[r²SCAN] As4Hf2Pd in P-4m2: unit cell volume (Z = 1) = 130.1 Å³
[r²SCAN] Bi2S5Sn2 in Pnma: unit cell volume (36 atoms) = 937.8 Å³
[r²SCAN] C5Hf2MoZr2 in C2/m: unit cell volume (20 atoms) = 243.8 Å³
[r²SCAN] CrNiP in Pnma (remark: not the ground state; doubtful): unit cell volume = 142.1 Å³, number of atoms in the cell = 12
[r²SCAN] Cu2HfS2Se in P2_1/m: unit cell volume = 242.2 Å³, number of formula units Z = 2
[r²SCAN] BaMnS2 in Pnma: unit cell volume = 406.4 Å³, number of formula units Z = 4
[r²SCAN] NiAs-type BaO in P63/mmc: unit cell volume = 84.60 Å³, number of formula units Z = 2, volume per atom = 21.15 Å³
[PBEsol+U] AgAlGa2Y in I-4m2: unit cell volume = 185.1 Å³, number of atoms in the cell = 10, volume per atom = 18.51 Å³